Calculated properties

When BiAlSe2 in #166 is calculated with r2SCAN+rVV10, the energy above hull is 71 meV/atom, the cohesive energy is 3.60 eV/atom, the states at Fermi level is 0.12 per eV per atom, the unenhanced Sommerfeld coefficient is 1.16 mJ/(mol K²), the density is 6.59 g/cm³ and the formation energy with spin-orbit coupling is -0.663 eV/atom.
When Hf3Ge2 in #127 is calculated with r2SCAN meta-GGA, the energy above hull is 0.0 meV/atom, the cohesive energy is 6.13 eV/atom, the states at Fermi level is 0.60 per eV per atom, the unenhanced Sommerfeld coefficient is 7.15 mJ/(mol K²), the density is 12.06 g/cm³ and the formation energy with spin-orbit coupling is -0.761 eV/atom.
When Ba2CuOsO6 in #139 is calculated with r2SCAN+U, the energy above hull is 10 meV/atom, the states at Fermi level is 0.58 per eV per atom, the unenhanced Sommerfeld coefficient is 13.6 mJ/(mol K²), the density is 7.79 g/cm³ and the formation energy with spin-orbit coupling is -2.038 eV/atom.
When ScTiPd4 in #63 is calculated with r2SCAN meta-GGA, the energy above hull is 45 meV/atom, the cohesive energy is 4.92 eV/atom, the states at Fermi level is 0.54 per eV per atom, the unenhanced Sommerfeld coefficient is 7.62 mJ/(mol K²) and the density is 9.11 g/cm³.
We ran r2SCAN meta-GGA on CaMg4Ga in #51 and found that its energy above hull is 36 meV/atom, its cohesive energy is 2.13 eV/atom, its states at Fermi level is 0.35 per eV per atom, its unenhanced Sommerfeld coefficient is 4.86 mJ/(mol K²) and its density is 2.36 g/cm³.
When Li4(OH)3Br in #11 is calculated with r2SCAN meta-GGA, the isochoric heat capacity (50 K) is 31 J/(mol K), the isochoric heat capacity (100 K) is 67 J/(mol K), the isochoric heat capacity (200 K) is 138 J/(mol K), the isochoric heat capacity (298 K) is 180 J/(mol K), the isochoric heat capacity (600 K) is 228 J/(mol K) and the isochoric heat capacity (1000 K) is 244 J/(mol K).
We ran r2SCAN meta-GGA on ZnGaAl2 in P4/mmm and found that its energy above hull is 71 meV/atom, its cohesive energy is 2.80 eV/atom, its states at Fermi level is 0.34 per eV per atom, its unenhanced Sommerfeld coefficient is 3.20 mJ/(mol K²) and its density is 4.95 g/cm³.
When BaPr2CuO5 in #127 is calculated with r2SCAN meta-GGA, the isochoric heat capacity (50 K) is 42.3 J/(mol K), the isochoric heat capacity (100 K) is 100.8 J/(mol K), the isochoric heat capacity (200 K) is 164.7 J/(mol K), the isochoric heat capacity (298 K) is 190.8 J/(mol K), the isochoric heat capacity (600 K) is 215.1 J/(mol K) and the isochoric heat capacity (1000 K) is 220.5 J/(mol K).
When rhodium monophosphide (RhP) in #62 is calculated with r2SCAN meta-GGA, the energy above hull is 104 meV/atom, the cohesive energy is 5.10 eV/atom, the states at Fermi level is 0.41 per eV per atom, the unenhanced Sommerfeld coefficient is 1.92 mJ/(mol K²) and the density is 7.98 g/cm³.
We ran r2SCAN meta-GGA on Y2FeRhGa4 in #38 and found that its energy above hull is 91 meV/atom, its cohesive energy is 4.35 eV/atom, its states at Fermi level is 0.43 per eV per atom, its unenhanced Sommerfeld coefficient is 8.08 mJ/(mol K²) and its density is 7.12 g/cm³.
We ran PBEsol+DMFT on Pb2NbTaO6 in P4/mmm (at 12 GPa) and found that its electronic heat capacity coefficient γ is 12.33 mJ/(mol K²).
We ran r2SCAN meta-GGA on YAM (YAM) (Y4Al2O9) and found that its vibrational entropy (50 K) is 15 J/(mol K), its vibrational entropy (100 K) is 63 J/(mol K), its vibrational entropy (200 K) is 178 J/(mol K), its vibrational entropy (298 K) is 279 J/(mol K), its vibrational entropy (600 K) is 499 J/(mol K) and its vibrational entropy (1000 K) is 681 J/(mol K).
When Cr2VTe4 in #8 is calculated with r2SCAN meta-GGA, the energy above hull is 21 meV/atom, the cohesive energy is 3.45 eV/atom, the states at Fermi level is 0.39 per eV per atom, the unenhanced Sommerfeld coefficient is 6.44 mJ/(mol K²), the density is 6.34 g/cm³ and the formation energy with spin-orbit coupling is -0.487 eV/atom.
We ran r2SCAN+rVV10 on amorphous Al0.4Hf0.38La0.22O1.69 (remark: a learned potential made the glass) and found that its vibrational entropy at 300 K is 2.29 k_B per atom and its zero-point energy is 72.5 meV/atom.
When SbAs2P in R3m is calculated with r2SCAN+rVV10, the energy above hull is 63 meV/atom, the cohesive energy is 3.06 eV/atom, the states at Fermi level is 0.09 per eV per atom, the unenhanced Sommerfeld coefficient is 0.80 mJ/(mol K²), the density is 5.57 g/cm³ and the formation energy with spin-orbit coupling is 0.060 eV/atom.
When GdPaRh2 in #11 is calculated with r2SCAN meta-GGA, the energy above hull is 0.0 meV/atom, the cohesive energy is 6.20 eV/atom, the states at Fermi level is 0.63 per eV per atom, the unenhanced Sommerfeld coefficient is 5.96 mJ/(mol K²), the density is 11.42 g/cm³ and the formation energy with spin-orbit coupling is -0.905 eV/atom.